rhombohedral BaYbAsCl (space group R3m); r²SCAN+rVV10; magnetisation: 0.006 T; spin polarisation at Fermi level: -77 %
triclinic VNi4Pd2 (space group P1); r2SCAN meta-GGA; magnetisation: 0.19 T; spin polarisation at Fermi level: -31 %
orthorhombic CePdZn (space group Pnma); r2SCAN meta-GGA; magnetisation: 0.22 T; spin polarisation at Fermi level: 25 %
monoclinic K2AcPuSe4 (space group P2/m); r²SCAN+rVV10; magnetisation: 0.23 T
orthorhombic CoPt3 (space group Pmm2); r2SCAN meta-GGA; magnetisation: 0.64 T; spin polarisation at Fermi level: -46 %; vs lab value: CoPt3 (Pm-3m): saturation magnetisation 0.377 T